Task: estimate the r²SCAN result for Ag2Nb4O11 (space group R-3c) (remark: elastically unstable).
Answer: ρ 6.15 g/cm3

Q: What does r2SCAN+rVV10 give for amorphous Zn71Sn29 oxide (remark: a learned potential made the glass)?
A: The mass density is 6.099 g/cm3, the Young's modulus (Y) is 108.932 GPa, the average coordination number of the cations is 4.750, the average nearest-neighbor bond length is 2.021 Å and the energy of formation ΔE_f is -1.643 eV per atom.

Q: What does HSE06 give for SnGe3O4 (space group R3)?
A: The ρ is 5.391 g/cm3, the average distance from each atom to its closest neighbor is 1.963 Å, the a-axis length is 7.103 Å, the lattice parameter c is 8.472 Å, the avg. distance from Sn to its 3 NNs is 2.228 Å and the avg. distance from Ge to its 3 NNs is 1.940 Å.

Experimentally, CsH (Fm-3m) has a density of 3.42 g/cm³ (cubic, 298 K) and a = 6.39 Å (rock salt).
Task: estimate the PBEsol result for rock-salt cesium hydride (space group No. 225).
Answer: ρ 3.642 g/cm3, average distance from each atom to its closest neighbor 3.125 Å, a-axis length 6.251 Å and mean bond length between the Cs site and its 6 nearest neighbours 3.125 Å

Task: estimate the r²SCAN result for CrMnCoSi (space group F-43m).
Answer: ρ 7.21 g/cm3, energy relative to the most stable decomposition products 116 meV/atom, E_coh 4.26 eV per atom and total density of states (TDOS) at E_F 0.29 per eV per atom

Task: estimate the r²SCAN result for rhombohedral Hf₃YN₃ (space group No. 160).
Answer: ρ 11.29 g/cm3, energy relative to the most stable decomposition products 11 meV/atom, E_coh 7.07 eV per atom and total density of states (TDOS) at E_F 0.29 per eV per atom

Q: What does r2SCAN+rVV10 give for cubic CdTe₂ (space group No. 205)?
A: The ρ is 6.62 g/cm3, the energy relative to the most stable decomposition products is 39 meV/atom and the E_coh is 2.42 eV per atom.

Q: What does r²SCAN give for orthorhombic NiTiH₃ (space group No. 63)?
A: The ρ is 5.35 g/cm3, the energy relative to the most stable decomposition products is -11 meV/atom, the E_coh is 3.62 eV per atom and the total density of states (TDOS) at E_F is 0.32 per eV per atom.